We ran DFT-r2SCAN on IrSrLi2F8 in P-1 and found that its unit cell volume is 163.6 Å³ and its number of formula units Z is 1.

We ran DFT-r2SCAN on In2Sc2YN5 in I4/mmm and found that its cell volume V (20 atoms) is 253.5 Å³.

We ran r²SCAN+rVV10 on HfSnMoTe6 in P3 and found that its cell volume (Z = 4) is 1110 Å³.

We ran PET-OMAD-S (machine-learned potential) on Cd2SSe in P-4m2 and found that its unit cell volume is 105.5 Å³, its number of formula units Z is 1 and its volume per atom is 26.38 Å³.

When Ho2SnI2 in R-3m is calculated with r²SCAN+rVV10, the unit cell volume (hexagonal axes, 15 atoms) is 517.2 Å³.

We ran MACE-MPA-0 (machine-learned potential) on CoMnCs4S4 in I222 and found that its unit cell volume is 663.6 Å³ and its number of formula units Z is 2.

When SrO2 in Cmcm is calculated with DFT-r2SCAN, the unit cell volume (Z = 4) is 208.5 Å³ and the volume per atom is 17.38 Å³.

When Ag5ZrHf4 in P4/mmm is calculated with DFT-PBEsol, the volume of the unit cell is 187.6 Å³ and the number of formula units Z is 1.

When β-CuI in P-3m1 is calculated with r²SCAN+D3(BJ), the unit-cell volume is 104.6 Å³ and the number of atoms in the cell is 4.

We ran DFT-r2SCAN on RaHfAs2O8 in C2/m and found that its unit cell volume is 395.0 Å³, its number of formula units Z is 2 and its volume per atom is 16.46 Å³.

We ran r²SCAN+U+rVV10 on C4H12CoO9 in Cc and found that its unit cell volume (Z = 4) is 866.3 Å³ and its volume per atom is 8.330 Å³.

When ZnMgGeSe4 in I-4 is calculated with r²SCAN+rVV10, the cell volume is 357.3 Å³ and the number of atoms in the cell is 14.

We ran DFT-r2SCAN on Pt3Mg2O8 in R-3m and found that its volume of the unit cell (hexagonal axes) is 457.9 Å³ and its number of formula units Z is 3.

When Mo3V5 in P4/mmm is calculated with PET-OMAD-S (machine-learned potential), the volume of the conventional unit cell (Z = 1) is 110.0 Å³ and the volume per atom is 13.75 Å³.

When GeTeSe in I212121 is calculated with r²SCAN+rVV10, the cell volume V is 369.0 Å³ and the number of atoms in the cell is 12.

When BaGa2Te4 in Cccm is calculated with PET-OMat-S (machine-learned potential), the unit cell volume (Z = 4) is 1033 Å³.